Calculated properties

1. HfGeO4 [I41/amd]: DFT-r2SCAN depth of the self-trapped electron's level 2.35 eV, electron self-trapping energy 0.37 eV, self-trapping energy of an electron on a metal or metalloid 0.37 eV
2. scheelite-type CaMoO4: DFT-r2SCAN depth of the self-trapped electron's level 1.74 eV, electron self-trapping energy 0.71 eV
3. K4Hf5O12 [P-3m1]: DFT-r2SCAN depth of the self-trapped electron's level 1.25 eV, electron self-trapping energy 0.39 eV
4. CsSi2BO6 [I41/acd]: DFT-r2SCAN depth of the self-trapped electron's level 3.48 eV, electron self-trapping energy 0.35 eV